DFT results

We ran r2SCAN on Au2Pt2Pd5 [P-1] and found that its local magnetic moment on Pt is 0.34 μ_B and its local magnetic moment on Au is 0.04 μ_B.
When Hf4S4Se3Te [P3m1] is calculated with mBEEF (remark: doubtful: it includes the strain energy of another functional's geometry), the formation energy from the elements is -1.47 eV per atom.